First-principles data

1. InGeSiP (R3m): r2SCAN+rVV10 unit-cell volume (hexagonal axes) 277.8 Å³, number of atoms in the cell 12
2. RbCuSc2Se4 (Cmcm): r2SCAN+rVV10 unit cell volume 749.8 Å³, number of formula units Z 4
3. hexavanadium tridecaoxide (No. 12): PBE unit-cell volume 442.3 Å³, number of formula units Z 2
4. HgZn4Se3Te2 (No. 5): PBEsol unit cell volume 513.7 Å³, number of formula units Z 2